Ni₄CuGa₃ [No. 229] was studied in DFT (r2SCAN), where its conventional cell volume equals 186.1 Å³ and its number of atoms in the cell equals 16.

Within DFT-PBE, ScGa₂AlO₆ [No. 146] is found to have a conventional cell volume (hexagonal axes) of 303.0 Å³ and a number of formula units Z of 3.

Sr2ZrTiO6 [P4/mcc] was studied in DFT-PBEsol, where its conventional cell volume equals 255.9 Å³ and its number of formula units Z equals 2.

Within DFT-PBEsol, Cd₄N₂BrI [No. 166] is found to have a conventional cell volume (hexagonal axes) of 458.4 Å³ and a number of formula units Z of 3.

Within DFT-PBEsol, NaLi₂TeF [No. 123] is found to have a conventional cell volume (Z = 1) of 83.61 Å³ and a volume per atom of 16.72 Å³.

Within DFT (r2SCAN), Ni₅Ga₂Sb [No. 139] is found to have a conventional cell volume (Z = 2) of 196.6 Å³.

Within r²SCAN+rVV10, Be₃HgS₄ [No. 215] is found to have a conventional cell volume of 134.9 Å³ and a number of atoms in the cell of 8.

Within DFT (r2SCAN), BaCdOS [No. 63] is found to have a conventional cell volume (Z = 4) of 348.5 Å³ and a volume per atom of 21.78 Å³.

Within r²SCAN+U, NaBi₂SbO₆ [No. 205] is found to have a conventional cell volume (40 atoms) of 613.2 Å³ and a volume per atom of 15.33 Å³.

Ba₄F₄I₃Cl [No. 107] was studied in SevenNet-l3i5 (machine-learned potential), where its conventional cell volume (Z = 2) equals 714.0 Å³ and its volume per atom equals 29.75 Å³.

Within HSE06+D3(BJ), LaY₂F₃At₆ [No. 8] is found to have a conventional cell volume (Z = 2) of 697.6 Å³ and a volume per atom of 29.07 Å³.

Within DFT (r2SCAN), ScZr₈ [No. 191] is found to have a conventional cell volume of 207.8 Å³, a number of formula units Z of 1 and a volume per atom of 23.08 Å³.

ZrSn₂C₃ [No. 44] was studied in PET-OMat-S (machine-learned potential), where its conventional cell volume (Z = 2) equals 199.6 Å³.

C28H24N2O4Te4 [P-1] was studied in r²SCAN+D3(BJ), where its conventional cell volume equals 709.1 Å³ and its number of atoms in the cell equals 62.

CoNiIn₂ [No. 156] was studied in DFT-PBEsol, where its conventional cell volume (4 atoms) equals 66.99 Å³ and its volume per atom equals 16.75 Å³.

Within DFT (r2SCAN), LaAg2Zn5 [Immm] is found to have a conventional cell volume (16 atoms) of 300.5 Å³.

Within PET-OMAD-S (machine-learned potential), KLaTi₂O₆ [No. 38] is found to have a conventional cell volume (20 atoms) of 239.6 Å³.

Ag₅Y [No. 123] was studied in DFT-PBEsol, where its conventional cell volume equals 112.5 Å³ and its number of formula units Z equals 1.

Fe₂CoGa [No. 216] was studied in vdW-DF2, where its conventional cell volume equals 202.1 Å³ and its number of atoms in the cell equals 16.

Within r²SCANh, Mg₇HgCd₁₆Zn₈O₃₂ [No. 12] is found to have a conventional cell volume (Z = 2) of 1452 Å³.

Within DFT-PBEsol, Sn₄Ge₄SeTe₇ [No. 8] is found to have a conventional cell volume of 908.2 Å³ and a number of atoms in the cell of 32.

Within DFT (r2SCAN), Ti₃CuO [No. 63] is found to have a conventional cell volume (Z = 4) of 259.4 Å³.

Within DFT-PBEsol, Ba2Ag [I4/mmm] is found to have a conventional cell volume (6 atoms) of 241.1 Å³.

Zn₂Si₂AsP₃ [No. 5] was studied in DFT (r2SCAN), where its conventional cell volume (16 atoms) equals 312.2 Å³.

BiSbS₃ [No. 62] was studied in r²SCAN+D4, where its conventional cell volume equals 499.6 Å³ and its number of formula units Z equals 4.

SnGeTe2 [P21/c] was studied in DFT (r2SCAN), where its conventional cell volume equals 508.6 Å³, its number of formula units Z equals 4 and its volume per atom equals 31.79 Å³.

MnFe2SnN [P4/mmm] was studied in DFT (r2SCAN), where its conventional cell volume equals 63.45 Å³ and its number of formula units Z equals 1.

TiPt₂Ga [No. 194] was studied in DFT-PBEsol, where its conventional cell volume equals 126.2 Å³, its number of atoms in the cell equals 8 and its volume per atom equals 15.78 Å³.

Within DFT (r2SCAN), La6AgIn3Te14 [P3] is found to have a conventional cell volume of 808.8 Å³ and a number of formula units Z of 1.

Within r²SCAN+D3(BJ), RhO₂ [No. 166] is found to have a conventional cell volume (hexagonal axes) of 103.0 Å³, a number of atoms in the cell of 9 and a volume per atom of 11.44 Å³.

Ti₄WIr₃ [No. 123] was studied in DFT (r2SCAN), where its conventional cell volume equals 120.8 Å³ and its number of atoms in the cell equals 8.

Tl₂WO₄ [No. 164] was studied in r²SCAN+rVV10, where its conventional cell volume (Z = 2) equals 269.9 Å³.